DFT-r2SCAN predicts that Nb₂Ir₃ (space group No. 71) has a density of electronic states g(E) within roughly 0.2 eV on either side of the Fermi level of 0.836 states/eV per atom.

DFT-r2SCAN gives Cu₈Pb (space group No. 139) (constrained to the Cu₈Ge lattice) a density of electronic states g(E) within roughly 0.2 eV on either side of the Fermi level of 0.267 states/eV per atom.

r²SCAN+rVV10 predicts that Mg₂CoSn (space group No. 194) (+2% uniaxial deformation along [112̄0]) has a density of electronic states g(E) within roughly 0.2 eV on either side of the Fermi level of 0.573 states/eV per atom, a total energy per atom referenced to zero strain of 3.107 meV atom⁻¹ and a uniaxial stress (tension positive) of 2.563 GPa.

r²SCAN+SOC gives A15 Nb₃Rh (+1% [110] uniaxial strain, lateral dimensions fixed) a density of electronic states g(E) within roughly 0.2 eV on either side of the Fermi level of 0.656 states/eV per atom, a total energy per atom referenced to zero strain of 1.722 meV atom⁻¹ and a uniaxial stress (tension positive) of 3.214 GPa.

DFT-r2SCAN predicts that Mg₃La₃Pt₂Pd (space group No. 189) (biaxial ε_∥ = +1%, (0001) plane) has a density of electronic states g(E) within roughly 0.2 eV on either side of the Fermi level of 0.724 states/eV per atom, a total energy per atom referenced to zero strain of 1.179 meV atom⁻¹ and a mean in-plane stress (negative in compression) of 0.721 GPa.

DFT-r2SCAN gives TiAlC (space group No. 129) a density of electronic states g(E) within roughly 0.2 eV on either side of the Fermi level of 0.455 states/eV per atom, a directionally averaged bare plasma frequency of 5.718 eV, an unscreened plasma energy in the basal plane of 5.672 eV, a free-carrier plasma energy in the c direction of 5.810 eV, a directionally averaged resistivity–mean free path product of 9.028 10⁻¹⁶ Ω m² and a basal-plane resistivity scaling figure of merit (ρ_0λ) of 9.383 10⁻¹⁶ Ω m².

DFT-HSE06 gives Ag₂Li₂MoO₄ (space group No. 12) (constrained to the Na₂Li₂MoO₄ lattice) a density of electronic states g(E) within roughly 0.2 eV on either side of the Fermi level of 0.084 states/eV per atom, a spin polarization near the Fermi level of 13.89 % and a max. atomic spin moment m_s of 0.594 μB.

SG4 gives LaPtGe₂ (space group No. 63) a density of electronic states g(E) within roughly 0.2 eV on either side of the Fermi level of 0.376 states/eV per atom.

DFT-PBEsol gives Ru3Al2Si (space group Cmmm) a density of electronic states g(E) within roughly 0.2 eV on either side of the Fermi level of 0.583 states/eV per atom, a Voigt–Reuss–Hill shear modulus of 127.2 GPa, a Young's modulus (Voigt–Reuss–Hill average) of 324.3 GPa, a polycrystalline Poisson's ratio ν (Hill average) of 0.275, a longitudinal wave velocity of the polycrystalline aggregate of 7.015 km s⁻¹ and a v_t (polycrystal) of 3.909 km s⁻¹.

DFT-PBEsol gives In₄BiS₃ (space group No. 139) a density of electronic states g(E) within roughly 0.2 eV on either side of the Fermi level of 0.366 states/eV per atom.

DFT-PBEsol gives ordered PdGe₀.₅Si₀.₅ (1 1 0) (space group No. 99) (19.3 Å thick film) a density of electronic states g(E) within roughly 0.2 eV on either side of the Fermi level of 0.240 states/eV per atom.

DFT (LDA) predicts that Mn₂FeNi (space group No. 25) (pressurized to 4 GPa) has a density of electronic states g(E) within roughly 0.2 eV on either side of the Fermi level of 1.114 states/eV per atom and a Fermi velocity averaged over the Fermi surface of 2.311 10⁵ m/s.